formula	space group	case	method	result	measured
W2OsB	P212121	no spin	DFT-r2SCAN	mass per unit volume 18.41 g/cm^3; cohesive energy (E_coh) 7.72 eV/atom; DOS at EF 0.38 per eV per atom	-
anticotunnite Cs2S	-	-	r2SCAN+rVV10	mass per unit volume 4.23 g/cm^3; cohesive energy (E_coh) 2.82 eV/atom	density 4.19 g/cm³ (direct density measurement), cohesive energy 191 kcal/mol (298 K)
(ClO2)OsF6	Pmmn	-	r2SCAN+rVV10	mass per unit volume 4.35 g/cm^3; formation energy with respect to competing phases 20 meV per atom; cohesive energy (E_coh) 3.44 eV/atom	-
Cs2Pt3Po4	C2/m	-	r2SCAN+rVV10	mass per unit volume 8.99 g/cm^3; formation energy with respect to competing phases 28 meV per atom; cohesive energy (E_coh) 3.82 eV/atom	-
VCl4	P2/m	-	r2SCAN+U+rVV10	mass per unit volume 2.76 g/cm^3; formation energy with respect to competing phases -15 meV per atom	-
Cs3Pt2Ge2I	Cmcm	-	r2SCAN+rVV10	mass per unit volume 5.83 g/cm^3; cohesive energy (E_coh) 3.74 eV/atom; DOS at EF 0.21 per eV per atom	-
AlSbO3	P-31c	-	r2SCAN+rVV10	mass per unit volume 4.70 g/cm^3; formation energy with respect to competing phases 1 meV per atom; cohesive energy (E_coh) 5.43 eV/atom	-
ScBeSi	P-62m	-	DFT-r2SCAN	mass per unit volume 3.08 g/cm^3; cohesive energy (E_coh) 4.60 eV/atom; DOS at EF 0.57 per eV per atom	-
TiNbC2	P4/mmm	-	DFT-r2SCAN	mass per unit volume 6.37 g/cm^3; formation energy with respect to competing phases 0 meV per atom; cohesive energy (E_coh) 7.43 eV/atom; DOS at EF 0.30 per eV per atom	-
Rb4LiCl5	P2/m	-	r2SCAN+rVV10	mass per unit volume 3.10 g/cm^3; cohesive energy (E_coh) 3.36 eV/atom	-
Hf2Nb2C2Te3	P-6m2	-	DFT-PBE	mass per unit volume 8.46 g/cm^3; cohesive energy (E_coh) 6.19 eV/atom; DOS at EF 0.14 per eV per atom	-
MnGa4P5	I-4	-	DFT-r2SCAN	mass per unit volume 3.99 g/cm^3; formation energy with respect to competing phases 106 meV per atom; cohesive energy (E_coh) 3.58 eV/atom; DOS at EF 0.22 per eV per atom	-
Ca3Ir2PtSn3	P-62m	-	DFT-r2SCAN	mass per unit volume 9.01 g/cm^3; formation energy with respect to competing phases 74 meV per atom; cohesive energy (E_coh) 4.66 eV/atom; DOS at EF 0.56 per eV per atom	-
ScTi3O6	R3	-	DFT-r2SCAN	mass per unit volume 4.38 g/cm^3; cohesive energy (E_coh) 6.80 eV/atom; DOS at EF 0.23 per eV per atom	-
LiPd4InGe	P4/mmm	-	DFT-r2SCAN	mass per unit volume 9.25 g/cm^3; formation energy with respect to competing phases 29 meV per atom; cohesive energy (E_coh) 4.02 eV/atom; DOS at EF 0.21 per eV per atom	-
PtPb4	P4/nbm	-	DFT-r2SCAN	mass per unit volume 12.33 g/cm^3; formation energy with respect to competing phases -34 meV per atom; cohesive energy (E_coh) 3.56 eV/atom; DOS at EF 0.47 per eV per atom	-